We ran r²SCAN+U on Ti2SnTaO8 (Cmmm) and found that its elastic stiffness C11 is 495 GPa, its elastic stiffness C12 is 32.5 GPa, its elastic stiffness C13 is 156 GPa, its elastic stiffness C22 is 426 GPa, its elastic stiffness C23 is 170 GPa and its elastic stiffness C33 is 436 GPa.

We ran DFT-r2SCAN on Pt3Ge2 (Pnma) and found that its elastic stiffness C44 is 58.1 GPa, its elastic stiffness C55 is 44.4 GPa and its elastic stiffness C66 is 75.0 GPa.

When monoclinic Ag1 Au4 Zn1 (C2/m, #12) is calculated with DFT-r2SCAN, the elastic stiffness C46 is -10.8 GPa.

We ran DFT-r2SCAN on monoclinic Ge3 Na2 P3 (C2/m, #12) and found that its elastic stiffness C44 is 18.5 GPa, its elastic stiffness C55 is 21.4 GPa, its elastic stiffness C66 is 21.0 GPa, its elastic stiffness C15 is 2.7 GPa, its elastic stiffness C25 is 6.7 GPa and its elastic stiffness C35 is 10.9 GPa.

When double perovskite Pr2CoTiO6 is calculated with r²SCAN+U, the elastic stiffness C44 is 101 GPa, the elastic stiffness C55 is 84.1 GPa, the elastic stiffness C66 is 67.9 GPa, the elastic stiffness C15 is 0.8 GPa, the elastic stiffness C25 is -7.6 GPa and the elastic stiffness C35 is 7.1 GPa.

We ran DFT-r2SCAN on orthorhombic Ga1 Sb1 Sc2 (Cmcm, #63) and found that its elastic stiffness C44 is 32.5 GPa, its elastic stiffness C55 is 76.4 GPa and its elastic stiffness C66 is 28.8 GPa.

We ran DFT-r2SCAN on monoclinic Al2 S4 V1 (C2/m, #12) and found that its elastic stiffness C44 is 32.5 GPa, its elastic stiffness C55 is 46.9 GPa, its elastic stiffness C66 is 58.5 GPa, its elastic stiffness C15 is -5.3 GPa, its elastic stiffness C25 is -12.8 GPa and its elastic stiffness C35 is -10.7 GPa.

We ran r²SCAN+rVV10 on orthorhombic Co1 Ho5 Sb2 (Pnma, #62) and found that its elastic stiffness C44 is 57.9 GPa, its elastic stiffness C55 is 33.6 GPa and its elastic stiffness C66 is 55.0 GPa.

We ran DFT-r2SCAN on Co22B6Sb (Fm-3m) and found that its elastic stiffness C11 is 348 GPa, its elastic stiffness C12 is 174 GPa and its elastic stiffness C44 is 122 GPa.

When monoclinic Au1 La1 S2 (Pc, #7) is calculated with r²SCAN+rVV10, the elastic stiffness C46 is 0.6 GPa.

We ran r²SCAN+rVV10 on triclinic C18H18Cu3N18Na2O6 (P-1, #2) and found that its elastic stiffness C24 is 4.3 GPa, its elastic stiffness C25 is 1.2 GPa, its elastic stiffness C26 is -2.9 GPa, its elastic stiffness C34 is 3.3 GPa, its elastic stiffness C35 is 1.9 GPa and its elastic stiffness C36 is 5.1 GPa.

When monoclinic Au2 Ca1 Ge1 S2 Se2 (C2, #5) is calculated with r²SCAN+rVV10 (remark: elastically unstable), the elastic stiffness C44 is -1.2 GPa, the elastic stiffness C55 is 13.9 GPa, the elastic stiffness C66 is -1.0 GPa, the elastic stiffness C15 is -12.4 GPa, the elastic stiffness C25 is 1.4 GPa and the elastic stiffness C35 is -9.4 GPa.

When Ba3CaMo2O9 (C2) is calculated with r²SCAN+U, the elastic stiffness C46 is 7.5 GPa.

We ran DFT-r2SCAN on triclinic Ba4 Ge1 N4 (P-1, #2) and found that its elastic stiffness C11 is 79.6 GPa, its elastic stiffness C12 is 34.2 GPa, its elastic stiffness C13 is 44.4 GPa, its elastic stiffness C22 is 93.6 GPa, its elastic stiffness C23 is 45.0 GPa and its elastic stiffness C33 is 102 GPa.

When orthorhombic In1 La2 Sb1 (Cmcm, #63) is calculated with r²SCAN+rVV10, the elastic stiffness C44 is 18.5 GPa, the elastic stiffness C55 is 56.9 GPa and the elastic stiffness C66 is 19.6 GPa.

We ran DFT-r2SCAN on orthorhombic Bi1 Ga1 O4 Sr1 (Cmcm, #63) and found that its elastic stiffness C11 is 109 GPa, its elastic stiffness C12 is 25.8 GPa, its elastic stiffness C13 is 56.5 GPa, its elastic stiffness C22 is 159 GPa, its elastic stiffness C23 is 85.9 GPa and its elastic stiffness C33 is 222 GPa.